Calculated properties

[DFT-HSE06] CaHfN2 [R-3m, rhombohedral]: unit-cell volume (hexagonal axes) = 155.9 Å³, number of formula units Z = 3, volume per atom = 12.99 Å³
[DFT-r2SCAN] CoCu2Al8 [C2/m, monoclinic]: unit-cell volume (22 atoms) = 324.5 Å³
[r2SCAN+rVV10] RbLaSe2 [R-3m, rhombohedral]: unit-cell volume (hexagonal axes, Z = 3) = 403.6 Å³, volume per atom = 33.63 Å³
[optB86b-vdW] RhSBr [Pmmn, orthorhombic]: unit-cell volume = 131.4 Å³, number of formula units Z = 2
[DFT-r2SCAN] PdPtIn2 [P4/mmm, tetragonal]: unit-cell volume (4 atoms) = 70.28 Å³, volume per atom = 17.57 Å³
[r2SCAN+rVV10] PdIn2Se4 [Imma, orthorhombic]: unit-cell volume = 689.1 Å³, number of atoms in the cell = 28, volume per atom = 24.61 Å³
[r2SCAN+D4] YTeI [Pmmn, orthorhombic]: unit-cell volume (6 atoms) = 232.9 Å³
[PET-MAD-S 1.6 (machine-learned potential)] ordered Ba0.5Sr0.5F2 [R-3m, rhombohedral]: unit-cell volume (hexagonal axes, 18 atoms) = 323.7 Å³
[r2SCAN+rVV10] LiTlS2 [I-42d]: unit-cell volume = 373.0 Å³, number of atoms in the cell = 16
[DFT-r2SCAN] M-fergusonite SmTaO4: unit-cell volume = 308.6 Å³, number of atoms in the cell = 24, volume per atom = 12.86 Å³
[optB88-vdW] BaPd2Si [R-3m, rhombohedral]: unit-cell volume (hexagonal axes, Z = 3) = 278.1 Å³
[r2SCAN+rVV10] Ra2Ba4Au3Sb3 [P-3m1, trigonal]: unit-cell volume = 424.2 Å³, number of formula units Z = 1
[DFT-PBEsol] AgInSn [F-43m]: unit-cell volume (12 atoms) = 306.5 Å³
[DFT-PBEsol] CaCuH3 [Pm-3m]: unit-cell volume (Z = 1) = 45.16 Å³
[PET-MAD-S 1.6 (machine-learned potential)] Cd3HgSTe3 [P3m1, trigonal]: unit-cell volume = 261.6 Å³, number of atoms in the cell = 8
[r2SCAN+rVV10] SrCoOS [P63mc, hexagonal]: unit-cell volume = 145.8 Å³, number of formula units Z = 2
[HSEsol] Tl2HgSnS4 [I-42m, tetragonal]: unit-cell volume = 402.1 Å³, number of atoms in the cell = 16
[DFT-r2SCAN] Ca2Cu4Ga3Sn [P-4m2]: unit-cell volume = 182.8 Å³, number of atoms in the cell = 10, volume per atom = 18.28 Å³
[PET-OMat-S (machine-learned potential)] MgRh2In [Fm-3m, cubic]: unit-cell volume = 256.6 Å³, number of formula units Z = 4, volume per atom = 16.04 Å³
[DFT-r2SCAN] Li9BiSb2 [Immm]: unit-cell volume = 430.5 Å³, number of atoms in the cell = 24
[DFT-PBEsol] TaCoCuAl [F-43m]: unit-cell volume (Z = 4) = 209.9 Å³
[MACE-MPA-0 (machine-learned potential)] Fe3Pt6MnNi2 [C2/m, monoclinic] (remark: not the ground state): unit-cell volume (Z = 2) = 335.7 Å³, volume per atom = 13.99 Å³
[DFT-PBE] cubic BaZrO3 [Pm-3m, cubic]: unit-cell volume (Z = 1) = 75.54 Å³
[SevenNet-0 (machine-learned potential)] Au3CuSn4 [Pmma, orthorhombic]: unit-cell volume (Z = 2) = 364.8 Å³